Simulation summary

formula & space group & method & result \\
\hline
Al$_{2}$Ga$_{4}$Ag$_{2}$Mg$_{3}$ & P$\bar{3}$m1, No. 164 & DFT (r2SCAN) & average QTAIM charge of Mg 1.58 e; average QTAIM charge of Ag -1.10 e; average QTAIM charge of Ga -1.18 e; average QTAIM charge of Al 1.10 e \\
EuSi$_{2}$O$_{2}$N$_{2}$ & P1, No. 1 & DFT (r2SCAN) & average QTAIM charge of Eu 1.61 e; average QTAIM charge of Si 3.23 e; average QTAIM charge of O -1.62 e; average QTAIM charge of N -2.42 e \\
NiCoZr$_{4}$P$_{2}$ & Pm, No. 6 & DFT (r2SCAN) & average QTAIM charge of Zr 1.49 e; average QTAIM charge of Co -1.34 e; average QTAIM charge of Ni -1.31 e; average QTAIM charge of P -1.65 e \\
SnCu$_{2}$BaSe$_{3}$S & P1, No. 1 & r2SCAN+rVV10 & average QTAIM charge of Ba 1.49 e; average QTAIM charge of Cu 0.39 e; average QTAIM charge of Sn 1.29 e; average QTAIM charge of Se -0.86 e; average QTAIM charge of S -0.99 e \\
Ga$_{3}$AgCs$_{2}$F$_{12}$ & R$\bar{3}$m, No. 166 & DFT (r2SCAN) & average QTAIM charge of Cs 0.95 e; average QTAIM charge of Ag 0.81 e; average QTAIM charge of Ga 2.21 e; average QTAIM charge of F -0.78 e \\
(NH$_{4}$)$_{2}$Zn$_{5}$(HPO$_{3}$)$_{6}$·4H$_{2}$O & P$\bar{1}$, No. 2 & r2SCAN+rVV10 & average QTAIM charge of N -1.19 e; average QTAIM charge of H 0.26 e; average QTAIM charge of Zn 1.41 e; average QTAIM charge of P 3.66 e; average QTAIM charge of O -1.46 e \\
Nd2Pd3Ge5 & Ibam & DFT (r2SCAN) & average QTAIM charge of Nd 1.58 e; average QTAIM charge of Pd -0.75 e; average QTAIM charge of Ge -0.19 e \\
Pd4Ag3Sb & I4/mmm & DFT (r2SCAN) & average QTAIM charge of Pd -0.21 e; average QTAIM charge of Ag 0.09 e; average QTAIM charge of Sb 0.55 e \\
Y6Bi3Sb2Te & C2/m & r2SCAN+rVV10 & average QTAIM charge of Y 1.71 e; average QTAIM charge of Bi -1.72 e; average QTAIM charge of Sb -1.82 e; average QTAIM charge of Te -1.47 e \\
SnAlPt$_{2}$Sr & P4/nmm, No. 129 & DFT (r2SCAN) & average QTAIM charge of Sr 1.42 e; average QTAIM charge of Pt -1.84 e; average QTAIM charge of Al 1.78 e; average QTAIM charge of Sn 0.48 e \\
Ba4TiIr2O10 & Cmc21 & DFT (r2SCAN) & average QTAIM charge of Ba 1.60 e; average QTAIM charge of Ti 2.23 e; average QTAIM charge of Ir 1.63 e; average QTAIM charge of O -1.19 e \\
Al$_{3}$Rh$_{2}$La & Cmcm, No. 63 & DFT (r2SCAN) & average QTAIM charge of La 1.41 e; average QTAIM charge of Rh -2.75 e; average QTAIM charge of Al 1.36 e \\
C$_{10}$H$_{16}$N$_{4}$Se$_{3}$ & P2$_{1}$, No. 4 & r2SCAN+rVV10 & average QTAIM charge of C 0.41 e; average QTAIM charge of H 0.04 e; average QTAIM charge of N -1.29 e; average QTAIM charge of Se 0.15 e \\
PbBrF (lead fluorobromide) & P4/nmm, No. 129 & DFT (r2SCAN) & average QTAIM charge of Pb 1.45 e; average QTAIM charge of Br -0.65 e; average QTAIM charge of F -0.80 e \\
Mg5ZnIn6 & Immm & DFT (r2SCAN) & average QTAIM charge of Mg 1.44 e; average QTAIM charge of Zn -0.41 e; average QTAIM charge of In -1.14 e \\
MoPd5Au4 & P4/mmm & DFT (r2SCAN) & average QTAIM charge of Mo 0.78 e; average QTAIM charge of Pd -0.08 e; average QTAIM charge of Au -0.09 e \\